Computed values

| Crystal | Symmetry | Functional | Remark | Result |
|---|---|---|---|---|
| Cs2CdNiF6 | Fm-3m, cubic | r²SCAN+U shifted to the HSE06 gap | - | direct absorption edge (α = 10 μm⁻¹) 6.95 eV; α_dir(589 nm) 0.00 per μm; ideal solar cell efficiency η (thickness L = 0.5 μm, direct absorption) 0.0 % |
| Ba2SI2 | R-3m, rhombohedral | HSE06 hybrid DFT | - | calculated minimum direct energy gap 3.90 eV; calculated band gap with SOC 3.40 eV; calculated E_g^dir (with SOC) 3.66 eV |
| MgP4Te | Pmn21, orthorhombic | r²SCAN+rVV10 | - | calculated Kane energy at the minimum direct band gap 0.82 eV |
| ScAlO3 | R-3c, rhombohedral | r²SCAN+D3(BJ)-ATM | - | ΔE_f -3.52 eV per atom |
| Re2Al | I4/mmm, tetragonal | r2SCAN meta-GGA | - | interband ε_2 at 0.5 eV 4.1; interband ε_2 at 0.75 eV 6.8; interband ε_2 at 1 eV 9.2; interband ε_2 at 1.25 eV 11; interband ε_2 at 1.5 eV 12; interband ε_2 at 2 eV 18 |
| Tl2TcCl2F4 | C2/m, monoclinic | r2SCAN meta-GGA | - | energy above the convex hull 31 meV/atom; atomisation energy per atom 3.76 eV per atom; crystallographic density D_x 5.85 g/cm3; formation energy per atom including spin-orbit coupling -1.878 eV per atom |
| C7H12Cl2O | P-1, triclinic | r²SCAN+rVV10 | - | ΔE_f -0.27 eV per atom |
| C18H32N8O6PtS4 | P-1, triclinic | r²SCAN+rVV10 | - | 2p orbital population per C atom (occupied states) 2.5; occupied C 2p band centre relative to the VBM -5.88 eV; 2p orbital population per O atom (occupied states) 4.6; occupied O 2p band centre relative to the VBM -3.83 eV; 3p orbital population per S atom (occupied states) 4.3; occupied S 3p band centre relative to the VBM -2.60 eV |
| AuScTe2 | P-421m, tetragonal | r²SCAN and r²SCAN+rVV10 | - | static k value 24.4 |
| Cu2RhTeO6 | P-1, triclinic | r²SCAN+U | - | volume 12.3 Å3/atom |
| C6H10NNaO9S | P-1, triclinic | r²SCAN+rVV10 | - | 2p orbital population per C atom (occupied states) 2.7; occupied C 2p band centre relative to the VBM -4.72 eV; 2p orbital population per O atom (occupied states) 4.8; occupied O 2p band centre relative to the VBM -3.49 eV; 2p orbital population per N atom (occupied states) 1.8; occupied N 2p band centre relative to the VBM -7.77 eV |
| SiO2 (101) [I-42d]/orthorhombic PdF4 (100) interface | - | r²SCAN+rVV10 | - | shortest film–substrate distance 1.56 Å |
| ZnAl | R-3m | r2SCAN meta-GGA | - | crystallographic density D_x 5.05 g/cm3; E_hull (compound itself excluded from the hull) 32 meV/atom; atomisation energy per atom 2.50 eV per atom; N(E_F) 0.32 per eV per atom |
| fcc Pt (100)/CrB-type NiB (010) interface, fit 4 | - | r²SCAN+rVV10 | - | interface separation energy 3.59 J m-2; shortest film–substrate distance 2.18 Å; contact potential difference (CPD) 0.649 eV |
| beta-Na3AlH6 | Fm-3m, cubic | r2SCAN meta-GGA | has imaginary modes | electronic contribution to the dielectric constant 3.01; refractive index (RI) 1.73; birefringence magnitude 0.000; sub-bandgap reflectance 0.072; optical polarizability 10.9 Å³ per formula unit; maximum polar-mode LO frequency ω_LO 1619 cm⁻¹ |
| Ca2Pd6Sb3 | P-62m, hexagonal | r2SCAN meta-GGA | - | ρλ figure of merit along the worst transport axis 38.2 ×10⁻¹⁶ Ω m² |